First-principles data

Formula, Space group, Functional, Remark, Result
V2Nb2MoWP6, R3, optB86b-vdW, -, conventional cell volume (hexagonal axes) 526.5 Å³; number of formula units Z 3; volume per atom 14.62 Å³
RbYIn2Cl6, R3, r²SCAN, doubtful: it relaxed to a cell whose proportions differ from the given one's by over 8%, unit-cell volume (hexagonal axes) 1015 Å³; number of atoms in the cell 30; volume per atom 33.83 Å³
Ti3MnNi2Al3, "P-62m, hexagonal", r²SCAN, -, unit cell volume 125.7 Å³; number of formula units Z 1; volume per atom 13.97 Å³
MgPd5, Cmmm, HISS, -, unit cell volume 181.3 Å³; number of formula units Z 2
Re2C, "P6_3/mmc, hexagonal", HSE06+D3, -, cell volume (Z = 2) 66.54 Å³; volume per atom 11.09 Å³
Y4AgAu3Te2, "Imm2, orthorhombic", MACE-MPA-0 (machine-learned potential), -, cell volume V (20 atoms) 539.6 Å³; volume per atom 26.98 Å³
SrZrN2, "P4/nmm, tetragonal", GGA-PBEsol, -, unit cell volume 133.6 Å³; number of formula units Z 2
TiWAl, "P-6m2, hexagonal", EAM (force field), -, unit cell volume 53.53 Å³; number of atoms in the cell 3
fluorite-type lutetium dihydride, -, r2SCAN+D3(BJ), -, unit cell volume 123.9 Å³; number of atoms in the cell 12
D0a TaNi3, -, r²SCAN, -, cell volume 95.68 Å³; number of atoms in the cell 8
V7Cu, "I4/mmm, tetragonal", GGA-PBEsol, -, conventional cell volume 204.3 Å³; number of atoms in the cell 16; volume per atom 12.77 Å³
rock-salt strontium oxide, "Fm-3m, cubic", DFT-LDA, -, unit cell volume 130.8 Å³; number of atoms in the cell 8; volume per atom 16.34 Å³
Mn2IrAl, "F-43m, cubic", r²SCAN, -, volume of the unit cell 227.8 Å³; number of formula units Z 4
Rb4PbP2, "R-3m, rhombohedral", HSE, -, volume of the unit cell (hexagonal axes) 940.7 Å³; number of atoms in the cell 21
ScVSi, "P4/nmm, tetragonal", r²SCAN, -, unit cell volume 99.42 Å³; number of formula units Z 2; volume per atom 16.57 Å³
Fe3CoSi4, R3, r²SCAN, -, conventional cell volume (hexagonal axes) 259.0 Å³; number of formula units Z 3; volume per atom 10.79 Å³